compound & symmetry & system & method & remark & result \\
\hline
Nb2PdSe2S4 & C2/m & holes & r2SCAN + SOC & The undoped crystal's own electrons and holes change the coefficient by 10 μV/K or more up to 10²¹ per cm³ at 300 K, up to 10²¹ at 600 K and up to 10²¹ at 900 K, and the second set's often at heavier doping and lower temperature too. Those values, of which some even have their sign reversed, hang on the overlap, and on giving electrons and holes the same relaxation time. r2SCAN can close a real gap & thermoelectric power at 300 K and a carrier density of 1e+20 cm⁻³ -8 μV/K; thermoelectric power at 300 K and a carrier density of 1e+21 cm⁻³ -17 μV/K \\
TaW4TcS12 & Pmmn & - & HSE06+D3 & - & average volume per atom 16.9 A^3/atom \\
BiNiSbO$_6$ & P4$_2$nm & - & r2SCAN+U shifted to the HSE06 gap & - & calculated energy difference ΔE (absorption onset minus band gap) 0.60 eV; photon energy hν at the 10 per micron onset of direct absorption 2.94 eV; coefficient of direct absorption for 589 nm light 1.5 per μm; ideal PCE at 0.5 μm absorber thickness (direct transitions only) 18.9 % \\
Na6BaHg2 & P4/mmm & - & DFT-r2SCAN & - & principal EFG component V$_{zz}$ at the Ba site 3.19 ×10²¹ V/m²; asymmetry parameter of the electric field gradient at Ba 0.00; modulus of the barium nuclear quadrupole coupling e²Qq/h 18.2 MHz; highest nuclear quadrupole resonance frequency of barium 9.11 MHz \\
K$_2$Be(SeO$_4$)$_2$·2H$_2$O & P2$_1$/c & (011) facet, outermost layer OH, subsurface O, from the bulk band edges & DFT-HSE06 & - & surface ionization energy 8.21 eV \\
Cs$_2$PO$_3$F & Pnma & - & DFT-HSE06 & - & calculated min. direct gap 6.28 eV; calculated fundamental gap including spin–orbit effects 6.29 eV \\
Y$_3$Pt$_4$Ga$_2$ & C2/m & - & DFT-r2SCAN & - & E$_f$ -1.19 eV/atom \\
C$_2$H$_4$LiO$_5$P & P2$_1$/c & - & r2SCAN+rVV10 & - & conduction-band effective mass at 8° from the a axis 3.5 m0; electron effective mass along b 9.6 m0; electron effective mass at 8° from c* 27 m0 \\